Simulation summary

| formula | space group | theory | v$_{drift}$ (electrons, F = 100 kV/cm) [10⁷ cm/s] |
|---|---|---|---|
| cubic ordered Ga$_{0.25}$Al$_{0.75}$P | P$\bar{4}$3m, cubic | ensemble Monte Carlo (on r2SCAN's valleys corrected by HSE06) | 1.36 |